DFT results

At the r²SCAN level, Mg2IrAg2 (I4/mmm, #139) shows an atomic volume of 16.4 Å³ per atom.